Simulation summary

When C₁₂H₁₁Cl₂N₅O₂ (space group No. 2) is calculated with r2SCAN+rVV10, the E above hull is 351 meV atom⁻¹, the cohesive energy (E_coh) is 4.82 eV per atom and the ρ_calc is 1.62 g/cm^3.
We ran r2SCAN meta-GGA on CsCl-type ScPt and found that its G is 43.1 GPa, its Young's modulus E is 118 GPa, its Poisson's ratio is 0.37, its ρ_calc is 11.2 g/cm^3, its bulk modulus is 151 GPa and its universal elastic anisotropy index is 0.33.
When K2Ti(AsO4)2 (space group P-3) is calculated with HSE06 hybrid DFT, the net magnetization is 0.00 μ_B/atom.
When Ti₄Fe (space group No. 87) (-0.8% biaxial strain in the (001) plane) is calculated with MACE-MPA-0 (machine-learned potential), the lowest optical phonon frequency at Γ (imaginary shown as negative) is 83.10 cm^-1.